Simulation summary

HSE06 predicts that NbB2 (niobium diboride) in #194 has a volume of the conventional unit cell (Z = 4) of 116.9 Å³.
PBEsol gives AgPtCu10 in #139 a volume of the conventional unit cell (24 atoms) of 291.0 Å³.